DFT results

FeMoB2 (Amm2) | SevenNet-0 (machine-learned potential) | conventional cell volume: 75.67 Å³ | number of formula units Z: 2 | volume per atom: 9.459 Å³
NaLi2AsBr6 (R-3) | PBEsol+D3(BJ) | conventional cell volume (hexagonal axes, 30 atoms): 742.0 Å³ | volume per atom: 24.73 Å³
KGaSbH (No. 160) | r²SCAN | unit cell volume (hexagonal axes, Z = 3): 307.7 Å³
SrPbZn2O2S2 (No. 156) | rev-vdW-DF2 | cell volume (8 atoms): 155.0 Å³